Calculated properties

According to r2SCAN meta-GGA, orthorhombic Co3Ge in Cmcm has a second-order elastic constant C11 of 262 GPa, a second-order elastic constant C12 of 188 GPa, a second-order elastic constant C13 of 195 GPa, a second-order elastic constant C22 of 274 GPa, a second-order elastic constant C23 of 83.4 GPa and a second-order elastic constant C33 of 314 GPa.
At the r2SCAN meta-GGA level, monoclinic Co2Fe in C2/m shows a second-order elastic constant C44 of 153 GPa, a second-order elastic constant C55 of 124 GPa, a second-order elastic constant C66 of 150 GPa, a second-order elastic constant C15 of -39.4 GPa, a second-order elastic constant C25 of 0.0 GPa and a second-order elastic constant C35 of 37.6 GPa.
According to r2SCAN+rVV10, monoclinic C12H16FeN2O8 in C2/m has a second-order elastic constant C46 of 1.1 GPa.
According to r2SCAN meta-GGA, monoclinic Cu5O18Te3Zn4 in C2/c has a second-order elastic constant C11 of 187 GPa, a second-order elastic constant C12 of 104 GPa, a second-order elastic constant C13 of 82.4 GPa, a second-order elastic constant C22 of 267 GPa, a second-order elastic constant C23 of 102 GPa and a second-order elastic constant C33 of 207 GPa.